Computed values

With r2SCAN+U, we obtain for AgFe(SeO$_4$)$_2$ [C2/m] a molecular-field ordering temperature of 29 K and a Weiss temperature θ$_W$ of -33 K.